Simulation summary

SrTi4O8 (P-1) was studied in r²SCAN+U, where its isochoric heat capacity C_V at T = 50 K equals 31 J/(mol K), its isochoric heat capacity C_V at T = 100 K equals 87 J/(mol K), its isochoric heat capacity C_V at T = 200 K equals 188 J/(mol K), its isochoric heat capacity C_V at T = 298 K equals 244 J/(mol K), its isochoric heat capacity C_V at T = 600 K equals 300 J/(mol K) and its isochoric heat capacity C_V at T = 1000 K equals 315 J/(mol K).
CsLuW2O8 (P2/c) was studied in r2SCAN, where its isochoric heat capacity C_V at T = 50 K equals 59 J/(mol K), its isochoric heat capacity C_V at T = 100 K equals 116 J/(mol K), its isochoric heat capacity C_V at T = 200 K equals 187 J/(mol K), its isochoric heat capacity C_V at T = 298 K equals 227 J/(mol K), its isochoric heat capacity C_V at T = 600 K equals 274 J/(mol K) and its isochoric heat capacity C_V at T = 1000 K equals 289 J/(mol K).
Within r²SCAN+U, ZnMnF4 (P21/c) is found to have an isochoric heat capacity C_V at T = 50 K of 25.2 J/(mol K), an isochoric heat capacity C_V at T = 100 K of 67.2 J/(mol K), an isochoric heat capacity C_V at T = 200 K of 113.4 J/(mol K), an isochoric heat capacity C_V at T = 298 K of 130.8 J/(mol K), an isochoric heat capacity C_V at T = 600 K of 144.6 J/(mol K) and an isochoric heat capacity C_V at T = 1000 K of 147.6 J/(mol K).
Within r²SCAN+U, Mn3OF5 (C2/m, monoclinic) is found to have an isochoric heat capacity C_V at T = 50 K of 32.4 J/(mol K), an isochoric heat capacity C_V at T = 100 K of 92.7 J/(mol K), an isochoric heat capacity C_V at T = 200 K of 163.8 J/(mol K), an isochoric heat capacity C_V at T = 298 K of 191.7 J/(mol K), an isochoric heat capacity C_V at T = 600 K of 215.1 J/(mol K) and an isochoric heat capacity C_V at T = 1000 K of 221.4 J/(mol K).